Computed values

r²SCAN+U gives monoclinic Mg$_{10}$VO$_{12}$ (C2) a shear modulus of 121 GPa and a modulus of elasticity of 287 GPa.
r²SCAN+U gives triclinic Fe$_9$Ga$_7$O$_{24}$ (P1) a shear modulus of 75.0 GPa, a modulus of elasticity of 199 GPa, a Poisson's ratio ν of 0.33, a calculated density of 5.43 g/cc, an incompressibility K of 191 GPa and a universal anisotropic index of 0.13.
r2SCAN gives Ni4TbSi (Cmmm) a shear modulus of 77.8 GPa, a modulus of elasticity of 202 GPa, a Poisson's ratio ν of 0.30, a calculated density of 8.78 g/cc, an incompressibility K of 169 GPa and a universal anisotropic index of 0.17.
r²SCAN+rVV10 predicts that tetragonal Cu$_2$TeCl (I$\bar{4}$2d) has a shear modulus of 6 GPa and a modulus of elasticity of 19 GPa.
r2SCAN predicts that Ba2Cu(AsO4)2 (P-1) has a shear modulus of 23.9 GPa, a modulus of elasticity of 63.1 GPa, a Poisson's ratio ν of 0.32, a calculated density of 5.14 g/cc, an incompressibility K of 54.1 GPa and a universal anisotropic index of 2.5.
r2SCAN gives Mg3NiGa3 (C2/m) a shear modulus of 29.2 GPa, a modulus of elasticity of 76.5 GPa, a Poisson's ratio ν of 0.31, a calculated density of 4.53 g/cc, an incompressibility K of 66.5 GPa and a universal anisotropic index of 0.37.
r²SCAN+rVV10 gives monoclinic Sn$_2$TeSe$_6$ (C2/m) a shear modulus of 17.7 GPa, a modulus of elasticity of 44.6 GPa, a Poisson's ratio ν of 0.26, a calculated density of 5.74 g/cc, an incompressibility K of 24.8 GPa and a universal anisotropic index of 3.2.
r2SCAN predicts that La3Mg3Au2In (P-62m) has a shear modulus of 20.3 GPa, a modulus of elasticity of 54.2 GPa, a Poisson's ratio ν of 0.34, a calculated density of 7.05 g/cc, an incompressibility K of 53.0 GPa and a universal anisotropic index of 1.3.
r²SCAN+rVV10 gives cubic Cs$_2$AgScCl$_6$ (Fm$\bar{3}$m) a shear modulus of 14 GPa and a modulus of elasticity of 36 GPa.
r2SCAN gives Ru2ErGe2 (I4/mmm) a shear modulus of 64.4 GPa, a modulus of elasticity of 169 GPa, a Poisson's ratio ν of 0.31, a calculated density of 9.83 g/cc, an incompressibility K of 152 GPa and a universal anisotropic index of 0.21.
r2SCAN predicts that hexagonal Ba$_3$Y$_4$O$_9$ (P6$_3$22) has a shear modulus of 46 GPa and a modulus of elasticity of 121 GPa.
r2SCAN gives cubic Pd$_7$Sb (Fm$\bar{3}$m) a shear modulus of 33.8 GPa, a modulus of elasticity of 95.2 GPa, a Poisson's ratio ν of 0.41, a calculated density of 11.6 g/cc, an incompressibility K of 175 GPa and a universal anisotropic index of 3.2.
r2SCAN predicts that TiOsIr2 (P4/mmm) has a shear modulus of 173 GPa and a modulus of elasticity of 440 GPa.
r2SCAN predicts that hexagonal LaRhIn (P$\bar{6}$2m) has a shear modulus of 25.2 GPa, a modulus of elasticity of 69.1 GPa, a Poisson's ratio ν of 0.37, a calculated density of 8.49 g/cc, an incompressibility K of 90.3 GPa and a universal anisotropic index of 0.76.
r2SCAN gives trigonal LaSc$_2$S$_3$ (P$\bar{3}$m1) a shear modulus of 51.1 GPa, a modulus of elasticity of 130 GPa, a Poisson's ratio ν of 0.27, a calculated density of 4.48 g/cc, an incompressibility K of 95.6 GPa and a universal anisotropic index of 1.6.
r2SCAN gives tetragonal Y$_2$RhAuC (P4/mmm) a shear modulus of 58.9 GPa, a modulus of elasticity of 152 GPa, a Poisson's ratio ν of 0.29, a calculated density of 8.50 g/cc, an incompressibility K of 119 GPa and a universal anisotropic index of 1.4.